According to r²SCAN, YCaPTe (R3m) has a unit-cell volume (hexagonal axes) of 328.7 Å³ and a number of atoms in the cell of 12.

According to r²SCAN, Ru$_4$Ba$_4$AsP$_3$F$_4$ (I4mm) has a unit-cell volume of 632.8 Å³, a number of formula units Z of 2 and a volume per atom of 19.77 Å³.

At the r2SCAN+D3(BJ) level, V$_3$S$_3$SeTe$_2$ (Cm) shows a unit-cell volume of 374.9 Å³, a number of atoms in the cell of 18 and a volume per atom of 20.83 Å³.

At the GGA-PBEsol level, AlGaO$_3$ (R$\bar{3}$) shows a unit-cell volume (hexagonal axes, Z = 6) of 273.1 Å³.

At the PET-OMat-S (machine-learned potential) level, LaTeO$_3$F (P$\bar{1}$) shows a unit-cell volume of 246.4 Å³ and a number of atoms in the cell of 12.

At the r2SCAN+rVV10 level, Au$_4$W (I4/m) shows a unit-cell volume of 167.5 Å³ and a number of atoms in the cell of 10.

According to r2SCAN-L, K2LiHgF6 (Fm-3m) has a unit-cell volume (40 atoms) of 578.0 Å³.

According to GGA-PBE, NbTaS$_5$ (I4mm) has a unit-cell volume (Z = 2) of 477.9 Å³.

At the r2SCAN+rVV10 level, SnSiS4 (P-4m2) shows a unit-cell volume (6 atoms) of 139.7 Å³.

At the r²SCAN level, Zn5Al4 (I4/mmm) shows a unit-cell volume of 273.2 Å³, a number of formula units Z of 2 and a volume per atom of 15.18 Å³.

At the rSCAN level, Pb$_7$Sn$_5$Si$_4$ (P3m1) shows a unit-cell volume (Z = 1) of 540.8 Å³.

According to r2SCAN-L, WTaC2 (Pmm2) has a unit-cell volume of 44.21 Å³ and a number of formula units Z of 1.